crystal & space group & functional & remark & result \\
\hline
NbTa5 & Cmmm & r2SCAN+rVV10 & - & average volume per atom 17.9 Å³ per atom \\
tetragonal CuInSe$_{2}$(110)/tetragonal ZnGeAs$_{2}$(110) heterojunction & - & r2SCAN+rVV10 with HSE06 band edges & not checked against measurements & valence band step from ZnGeAs$_{2}$ to CuInSe$_{2}$ -0.40 eV; conduction band step from ZnGeAs$_{2}$ to CuInSe$_{2}$ -0.68 eV \\
IrSbTe & P2$_{1}$3 & PBEsol & - & harmonic mean of the directional hole effective masses 0.275 m_e \\
C$_{2}$F$_{5}$LaN$_{4}$Sr$_{3}$ & Cm & r2SCAN & - & 2p orbital population per N atom (occupied states) 4.0; VBM-referenced center of mass of the occupied N 2p partial DOS -2.52 eV; 2p orbital population per F atom (occupied states) 5.7; VBM-referenced center of mass of the occupied F 2p partial DOS -4.13 eV \\